Formula & Space group & Case & Theory & Electronic heat capacity coefficient γ [mJ/(mol K²)] \\
\hline
Fe2 Nd1 Si2 & I4/mmm & (101) surface plane, 7.3 Å film & PBEsol+DMFT & 47.650 \\